{"compound": "MgSc2O4", "space_group": "Fd-3m", "system": "holes", "method": "HSE06+SOC", "thermopower S with 1e+18 carriers/cm³ at 600 K [uV/K]": 828, "thermopower S with 1e+19 carriers/cm³ at 600 K [uV/K]": 629, "thermopower S with 1e+20 carriers/cm³ at 600 K [uV/K]": 432, "thermopower S with 1e+21 carriers/cm³ at 600 K [uV/K]": 239}